{"compound": "Ba2Pt3O8", "space_group": "C2/m", "system": "(110) surface, ending in O over O and Ba, from the bulk band edges", "method": "r2SCAN", "surface ionization energy [eV]": 3.97}